{"compound": "KCl (110)/Y2O3 (110) junction", "method": "r²SCAN+rVV10", "work of separation [J/m²]": 0.547, "shortest distance across [Å]": 2.56, "interface dipole [eV]": -0.252}